DFT results

When a ruthenium dioxide/AlGaSb2(001) Schottky junction is calculated with r2SCAN, the interface energy is -5.81 J/m².

When a sodium/cadmium telluride (110) Schottky junction is calculated with r2SCAN, the interface energy is -1.79 J/m².

We ran r2SCAN on a molybdenum/InGaAs2(110) Schottky junction and found that its interface energy is 1.29 J/m².

When a TiCu2Al/cadmium sulfide (000-1) Schottky junction is calculated with r2SCAN, the interface energy is -0.06 J/m².

When a lanthanum monosilicide/indium phosphide (110) Schottky junction is calculated with r2SCAN, the interface energy is -0.828 J/m².

When an yttrium dihydride/3C-SiC(110) Schottky junction is calculated with r2SCAN, the interface energy is 1.91 J/m².

When an aluminum/3C-SiC(110) Schottky junction is calculated with r2SCAN, the interface energy is 1.85 J/m².

When MgIr2 on Si(001) is calculated with r2SCAN, the interface energy is -0.30 J/m².